Simulation summary

r²SCAN with independent particles and HSE06's gap, at long wavelengths gives B2 Cl1 La1 O4 (space group C2) (gap: HSE06, wavelength: 589, thickness: 500) an independent-particle refractive index in the long-wavelength limit of 1.75 and an independent-particle birefringence Δn in the long-wavelength limit of 0.043.
r²SCAN with independent particles and HSE06's gap, at long wavelengths gives the magnesium cobalt hydride Mg2CoH5 (space group I4mm) (gap: HSE06, wavelength: 589, thickness: 500) an independent-particle refractive index in the long-wavelength limit of 2.44 and an independent-particle birefringence Δn in the long-wavelength limit of 0.303.